Simulation summary

Crystal & Symmetry & Functional & Remark & Formation energy per atom [eV/atom] \\
\hline
Ag$_{2}$ZnCl$_{4}$ & Aem2, no. 39 & DFT (r2SCAN) & doubtful: it includes the strain energy of another functional's geometry & -0.9 \\
CuGa$_{2}$PSe$_{2}$ & I$\bar{4}$m2, no. 119 & WC & doubtful: it includes the strain energy of another functional's geometry & -0.4 \\
calcium metatantalate & P4/mmm, no. 123 & DFT (r2SCAN) & - & -3.3 \\
Sr$_{2}$SnO$_{2}$S$_{2}$ & C2/m, no. 12 & DFT (r2SCAN) & - & -2.2 \\
RhAuSb$_{4}$ & P2$_{1}$/c, no. 14 & DFT (r2SCAN) & - & -0.3 \\
Cd$_{2}$GeAs$_{4}$ & Pnma, no. 62 & r2SCAN+rVV10 & doubtful: it includes the strain energy of another functional's geometry & -0.1 \\
Sr$_{4}$NiAu & P4/mmm, no. 123 & rev-vdW-DF2 & - & -0.2 \\
LiCuMnCl4 & Imma & r2SCAN+U+rVV10 & - & -1.4 \\
Ti$_{2}$Co$_{4}$BeSi & I4$_{1}$/amd, no. 141 & DFT (r2SCAN) & - & -0.5 \\
TaAl10 & Fd-3m & DFT (r2SCAN) & - & -0.1 \\
ZrRhSn & Cm, no. 8 & DFT (r2SCAN) & - & -0.8 \\
MgTaAu$_{6}$ & P4/mmm, no. 123 & DFT (r2SCAN) & - & -0.1 \\
ordered Cd$_{0.5}$Zn$_{0.5}$Sb & Pca2$_{1}$, no. 29 & r2SCAN+rVV10 & - & -0.1 \\